LaIn₂Pb [P4/mmm, tetragonal] / r2SCAN / real part ε_1 of the complex permittivity for 633 nm light: -18 / absorptive part ε_2 of the complex permittivity for 633 nm light: 21
4H-SiC [P63mc], As on Si's site next to Si on C's site / HSE06 (remark: As_Si–Si_C(+1) can rearrange into a lower defect; As_Si–Si_C can rearrange into a lower defect) / E_b (As_{Si}• + Si_{C}× → (As_{Si}–Si_{C})•, positive means attraction): 0.65 eV
Ba₃Sb₂O₈ [R3̄m, rhombohedral] / r2SCAN / atomic volume: 17.5 Å3/atom
SrMgO₂ [Pnma, orthorhombic] / r2SCAN / E above hull: 104 meV atom⁻¹ / cohesive energy (E_coh): 5.17 eV atom⁻¹ / ρ: 4.33 g/cm^3